Calculated properties

Within r2SCAN meta-GGA, Tl₃GaAlSb₅ (space group Imm2, No. 44) ((010) biaxial strain, ε = +0.8%) is found to have a longest Ga–X distance (X = first-shell neighbor) of 2.722 Å and a lattice strain perpendicular to the (010) planes of -0.571 %. Within r2SCAN meta-GGA, GaSc2N3 (space group Cmcm) (+3% biaxial strain in the (100) plane) is found to have a longest Ga–X distance (X = first-shell neighbor) of 2.322 Å and a lattice strain perpendicular to the (100) planes of -2.837 %.